First-principles data

Formula  Symmetry  Functional  Total spin moment per formula unit [μB]
AuTl3  Pm-3m  r2SCAN meta-GGA  0.00